First-principles data

| compound | method | remark | work of separation [J/m²] |
|---|---|---|---|
| tetragonal TeO2(100) with a tetragonal MoO2(101) overlayer | r2SCAN+rVV10 | this method failed a lab check: work of separation | 1.25 |